Simulation summary

CuSrSb₂ in P4/nmm was studied in r2SCAN+rVV10, where its cell volume per atom equals 25.9 Å^3/atom.
La3Pt8Sn3 in C2/m was studied in r2SCAN meta-GGA, where its La 5d partial density of states at the Fermi level per eV per La atom equals 0.41, its La 4f partial density of states at the Fermi level per eV per La atom equals 0.066, its Pt 5d partial density of states at the Fermi level per eV per Pt atom equals 0.23, its Sn 5s partial density of states at the Fermi level per eV per Sn atom equals 0.056 and its Sn 5p partial density of states at the Fermi level per eV per Sn atom equals 0.39.